crystal; space group; case; theory; result
monoclinic BNiPt3; C2/m, No. 12; -; DFT (r2SCAN); formation energy -0.14 eV/atom
Na2Mg2NiH6; Pnma; (110) surface, ending in NaH over NaMg2H2; DFT (r2SCAN); "empty surface states below conduction bottom 0.26 eV; tensile surface stress averaged over directions 0.2 N/m"